First-principles data

[r2SCAN+rVV10] film of cubic LaRu2(111) on cubic PbTe(111): shortest interatomic distance across the interface = 2.72 Å